Calculated properties

* NaBa16Cu31O32 in C2/m: r²SCAN volume of the conventional unit cell 2646 Å³, number of atoms in the cell 160
* RuAl in R-3m: r²SCAN volume of the conventional unit cell (hexagonal axes, 6 atoms) 83.68 Å³
* CoAl5 in P2/m: GGA-PBEsol volume of the conventional unit cell 86.14 Å³, number of atoms in the cell 6
* HfPtZn in Cmcm: GGA-PBEsol volume of the conventional unit cell 201.0 Å³, number of atoms in the cell 12
* NaPdH in P4/mmm: r²SCAN volume of the conventional unit cell (Z = 1) 41.58 Å³
* La4Bi2SbAs in P2/m: r²SCAN+rVV10 volume of the conventional unit cell 273.4 Å³, number of formula units Z 1, volume per atom 34.17 Å³
* Al2SbAs in Pmm2: r²SCAN+rVV10 volume of the conventional unit cell 516.4 Å³, number of formula units Z 5
* GdAg2Au in Pmmn: r²SCAN volume of the conventional unit cell 162.5 Å³, number of formula units Z 2
* C14H15Cl2N3Zn in P-1: r²SCAN+rVV10 volume of the conventional unit cell (Z = 2) 746.2 Å³, volume per atom 10.66 Å³
* BiPaS4 in P2/m: r²SCAN+rVV10 volume of the conventional unit cell (6 atoms) 164.0 Å³, volume per atom 27.34 Å³
* Rb2PdH4 in P42/mnm: r²SCAN volume of the conventional unit cell 294.1 Å³, number of atoms in the cell 14, volume per atom 21.01 Å³
* B2 InLa: GGA-PBEsol volume of the conventional unit cell (2 atoms) 59.11 Å³, volume per atom 29.55 Å³